Computed values

Crystal  Space group  Functional  Average nearest-neighbor distance around Mg (CN = 4) [Å]  Average nearest-neighbor distance around Hg (CN = 4) [Å]
MgHg3RhNi  C2/m  DFT-PBEsol  2.668  2.682